antiperovskite Ni3CdC in Pm-3m, No. 221; PBEsol; volume of the conventional unit cell: 55.15 Å³; number of atoms in the cell: 5
RuIr in P-3m1, No. 164; PET-MAD-S 1.6 (machine-learned potential); volume of the unit cell (Z = 2): 55.81 Å³
SrGeO3 (strontium metagermanate) in Pm-3m, No. 221; r²SCAN+rVV10; unit-cell volume (5 atoms): 54.55 Å³; volume per atom: 10.91 Å³
omega-elemental tantalum; PBE; cell volume (3 atoms): 55.70 Å³
SrCaAu2Ga2 in P-3m1, No. 164; r²SCAN; volume of the conventional unit cell (6 atoms): 139.1 Å³; volume per atom: 23.19 Å³
Ru2Ni in P-3m1; PET-OMat-S (machine-learned potential); volume of the unit cell: 39.00 Å³; number of atoms in the cell: 3
TiNbAl4 in Pm, No. 6; PBEsol; cell volume V: 94.16 Å³; number of atoms in the cell: 6
IrSnTe in P21/c, No. 14; PBEsol; unit cell volume: 267.6 Å³; number of formula units Z: 4; volume per atom: 22.30 Å³
MgFeRhPt in F-43m, No. 216; r²SCAN; unit cell volume: 228.5 Å³; number of atoms in the cell: 16; volume per atom: 14.28 Å³
CaAl2As2 in R-3m, No. 166; PBEsol; conventional cell volume (hexagonal axes, Z = 3): 343.5 Å³; volume per atom: 22.90 Å³
GeRhF6 in R-3, No. 148; SevenNet-l3i5 (machine-learned potential); unit cell volume (hexagonal axes, Z = 3): 304.3 Å³; volume per atom: 12.68 Å³
WSi in Pnma, No. 62; r²SCAN; unit cell volume (Z = 4): 120.0 Å³